Computed values

We ran r2SCAN+rVV10 shifted to the HSE06 gap on Cu₃ZnO₆H₆Cl₂ [P3̄m1, No. 164] and found that its long-wavelength index of refraction is 1.76, its high-frequency dielectric constant is 3.09, its RI at 589 nm is 1.79, its birefringence in the long-wavelength limit is 0.013, its Δn(589 nm) is 0.022 and its Abbe number V_d is 35.

We ran r2SCAN shifted to the HSE06 gap+SOC on AlAcLi₂O₄ [I4̄2m, No. 121] and found that its long-wavelength index of refraction is 1.80, its high-frequency dielectric constant is 3.25, its RI at 589 nm is 1.83, its birefringence in the long-wavelength limit is 0.032, its Δn(589 nm) is 0.034 and its Abbe number V_d is 52.

We ran r2SCAN shifted to the HSE06 gap on Ac5As2O10Cl [C2/m] and found that its long-wavelength index of refraction is 1.94, its high-frequency dielectric constant is 3.77, its RI at 589 nm is 1.98, its birefringence in the long-wavelength limit is 0.059, its Δn(589 nm) is 0.064 and its Abbe number V_d is 38.

We ran r2SCAN shifted to the HSE06 gap on MgAgNa₂F₆ [P2₁/c, No. 14] and found that its long-wavelength index of refraction is 1.50, its high-frequency dielectric constant is 2.24, its RI at 589 nm is 1.52, its birefringence in the long-wavelength limit is 0.125, its Δn(589 nm) is 0.152 and its Abbe number V_d is 24.

When MnCr2TaO8 [Cmmm] is calculated with r2SCAN+U shifted to the HSE06 gap, the long-wavelength index of refraction is 3.21, the high-frequency dielectric constant is 10.3, the RI at 589 nm is 2.37, the birefringence in the long-wavelength limit is 1.352, the Δn(589 nm) is 1.215 and the lowest photon energy with direct absorption coefficient α_dir ≥ 1 μm⁻¹ is 1.02 eV.

When OsCa₂K₃O₆ [C2/m, No. 12] is calculated with r2SCAN shifted to the HSE06 gap, the long-wavelength index of refraction is 1.92, the high-frequency dielectric constant is 3.68, the RI at 589 nm is 1.98, the birefringence in the long-wavelength limit is 0.054, the Δn(589 nm) is 0.066 and the Abbe number V_d is 17.

We ran r2SCAN shifted to the HSE06 gap on ScBa₂O₃F [P4/nmm, No. 129] and found that its long-wavelength index of refraction is 1.87, its high-frequency dielectric constant is 3.50, its RI at 589 nm is 1.90, its birefringence in the long-wavelength limit is 0.013, its Δn(589 nm) is 0.014 and its Abbe number V_d is 41.

When Ce(IO3)2F2 [Pna21] is calculated with r2SCAN shifted to the HSE06 gap, the long-wavelength index of refraction is 2.05, the high-frequency dielectric constant is 4.21, the RI at 589 nm is 2.17, the birefringence in the long-wavelength limit is 0.126, the Δn(589 nm) is 0.169 and the Abbe number V_d is 8.4.

We ran r2SCAN+U shifted to the HSE06 gap on NaNi₄P₃O₁₂ [Pnnm, No. 58] and found that its long-wavelength index of refraction is 1.70, its high-frequency dielectric constant is 2.88, its RI at 589 nm is 1.72, its birefringence in the long-wavelength limit is 0.017, its Δn(589 nm) is 0.018 and its Abbe number V_d is 48.

When UO4H2 (Pbca) is measured, the refractive index is 1.78 (β, at 589 nm, greatest principal value). We ran r2SCAN shifted to the HSE06 gap+SOC on UO₄H₂ [Pbca, No. 61] and found that its long-wavelength index of refraction is 1.81, its high-frequency dielectric constant is 3.26, its RI at 589 nm is 1.84, its birefringence in the long-wavelength limit is 0.177, its Δn(589 nm) is 0.173 and its Abbe number V_d is 37.

When FeAgOSe [P4/nmm, No. 129] is calculated with r2SCAN shifted to the HSE06 gap, the long-wavelength index of refraction is 3.44, the high-frequency dielectric constant is 11.9, the RI at 589 nm is 2.83, the birefringence in the long-wavelength limit is 0.272, the Δn(589 nm) is 1.089 and the lowest photon energy with direct absorption coefficient α_dir ≥ 1 μm⁻¹ is 1.35 eV.

We ran r2SCAN shifted to the HSE06 gap+SOC on IrBi₃S₆ [P2₁/m, No. 11] and found that its long-wavelength index of refraction is 3.51, its high-frequency dielectric constant is 12.4, its RI at 589 nm is 4.14, its birefringence in the long-wavelength limit is 0.255, its Δn(589 nm) is 0.435 and its lowest photon energy with direct absorption coefficient α_dir ≥ 1 μm⁻¹ is 1.29 eV.

We ran r2SCAN+rVV10 shifted to the HSE06 gap on C₁₄H₁₀CdN₆O₆ [C2/c, No. 15] and found that its long-wavelength index of refraction is 1.82, its high-frequency dielectric constant is 3.32, its RI at 589 nm is 1.91, its birefringence in the long-wavelength limit is 0.378, its Δn(589 nm) is 0.478 and its Abbe number V_d is 11.

We ran r2SCAN shifted to the HSE06 gap on Ca₂BaF₈ [C2/m, No. 12] and found that its long-wavelength index of refraction is 1.62, its high-frequency dielectric constant is 2.63, its RI at 589 nm is 1.72, its birefringence in the long-wavelength limit is 0.382, its Δn(589 nm) is 0.557 and its Abbe number V_d is 5.2.

We ran r2SCAN shifted to the HSE06 gap on UPr₂S₅ [Pnma, No. 62] and found that its long-wavelength index of refraction is 2.68, its high-frequency dielectric constant is 7.16, its RI at 589 nm is 2.95, its birefringence in the long-wavelength limit is 0.142, its Δn(589 nm) is 0.132 and its lowest photon energy with direct absorption coefficient α_dir ≥ 1 μm⁻¹ is 1.72 eV.

When SnCaSr [P4/nmm, No. 129] is calculated with r2SCAN shifted to the HSE06 gap, the long-wavelength index of refraction is 3.58, the high-frequency dielectric constant is 12.8, the RI at 589 nm is 3.97, the birefringence in the long-wavelength limit is 0.233, the Δn(589 nm) is 1.210 and the lowest photon energy with direct absorption coefficient α_dir ≥ 1 μm⁻¹ is 0.99 eV.